With LDA, we obtain for SrCaTiO4 [P4/nmm] (compare: mixture) a DFT-LDA atomic volume of 12.40 A^3/atom and a LDA formation energy of -3.436 eV per atom. With HSE06, we obtain for LaCePt$_8$ [P4/mmm, no. 123] (periodic 1/1 multilayer) a volume per atom of 18.6 A^3/atom.